Computed values

Formula  Space group  System  Method  Result
Cu2HgSnSeS2Te  Cm  -  DFT-PBEsol  cell volume per atom 23.6 Å^3/atom
Lu3CuO6  P-1  at 600 K  DFT-r2SCAN  frequency ω at which the normalized cumulative κ_L of 100 nm grains reaches 50% 76 cm⁻¹; frequency ω at which the normalized cumulative κ_L of 100 nm grains reaches 90% 352 cm⁻¹